We ran DFT-PBEsol on delafossite LaCuO2 (space group No. 166) (remark: the highest of several in any direction) and found that its ωLO(q → 0) is 695 1/cm.